* La2MoO6 (C2/c): r2SCAN minimum molybdenum–oxygen bond distance d_min 1.79 Å, minimum lanthanum–oxygen bond distance d_min 2.31 Å
* SrCa2Ti2O7(110) slab (I4/mmm): r2SCAN E_surf 1.09 J/m2
* CsMnSn2Cl8 (P-1): r2SCAN+U+rVV10 magnetization M 0.33 Bohr magnetons per atom
* ordered Sr0.5Ca0.5RuO4 (P-3m1): r2SCAN shifted to the HSE06 gap RI (long-wavelength limit) 1.97, electronic dielectric constant 3.88, n(589 nm) 2.09, zero-frequency electronic birefringence Δn(0) 0.043, optical anisotropy Δn (589 nm) 0.101, direct optical absorption onset E_onset at 1 μm⁻¹ 2.62 eV
* Cu2MgSiSe3S (Cm): r2SCAN F_vib(50 K) 36 meV/atom, F_vib(100 K) 32 meV/atom, F_vib(200 K) 13 meV/atom, F_vib(298 K) -16 meV/atom, F_vib(600 K) -146 meV/atom, F_vib(1000 K) -377 meV/atom
* FeIn(BO3)2 (R-3), calculated at 600 K: r2SCAN+U Λ_median of heat-carrying phonons 25 nm, thermal-conductivity-weighted median phonon group velocity 3.8 km/s, median relaxation time of heat-carrying phonons 5.2 ps
* tetragonal CoPt(001)/cubic SrMg(100) stack: r2SCAN+rVV10 interfacial work of separation 3.35 J/m2, minimum interfacial distance 2.51 Å, contact potential difference Φ(film) − Φ(substrate) 1.78 eV
* NbSiP (P4/nmm): optB88-vdW mean atomic volume 15.5 Å³ per atom
* Fe2Pt5Pd5 (C2/m): LDA mean density of states in a window of roughly ±0.4 eV centred on EF 1.004 states/eV per atom, spin polarisation of the electronic states near the Fermi level -10.73 %, highest spin moment of any atom 3.199 μB
* orthorhombic inverse perovskite Ca3GeO (Pnma): r2SCAN+SOC (remark: The undoped crystal's own electrons and holes change the coefficient by 10 μV/K or more up to 10¹⁸ per cm³ at 600 K and up to 10¹⁹ at 900 K, and the second set's often at heavier doping and lower temperature too. Those values hang on the gap, and on giving electrons and holes the same relaxation time. r2SCAN usually makes a gap too narrow. HSE06 gives these bands a gap of 0.65 eV) intrinsic c-axis conductivity normalised by the relaxation time τ at 300 K 0.00072 ×10¹⁸ per Ω m s, intrinsic c-axis conductivity normalised by the relaxation time τ at 600 K 0.092 ×10¹⁸ per Ω m s, intrinsic c-axis conductivity normalised by the relaxation time τ at 900 K 0.62 ×10¹⁸ per Ω m s
* amorphous In73Si27 oxide: r2SCAN+rVV10 (remark: a learned potential made the glass) Cahill-Watson-Pohl minimum thermal conductivity at T = 300 K 0.92 W/m-K, Cahill–Pohl κ_min(T → ∞) 1.0 W/m-K, speed of sound (longitudinal) 5.07 km/s, S-wave velocity 2.53 km/s
* ScSnF5 (C2/c): r2SCAN formation energy relative to the convex hull 35 meV/atom, cohesive energy per atom 5.10 eV/atom, theoretical density 3.81 g/cc, ΔHf (incl. SOC) -3.423 eV/atom